First-principles data

Formula; Symmetry; Theory; Result
orthorhombic O3 Ti2; Immm, no. 71; r2SCAN+U; "elastic stiffness constant C11 274 GPa; elastic stiffness constant C12 105 GPa; elastic stiffness constant C13 157 GPa; elastic stiffness constant C22 443 GPa; elastic stiffness constant C23 117 GPa; elastic stiffness constant C33 231 GPa"
rhombohedral S3 Sb8; R-3m, no. 166; r2SCAN+rVV10; "average Bader charge of Sb 0.32 e; average Bader charge of S -0.86 e"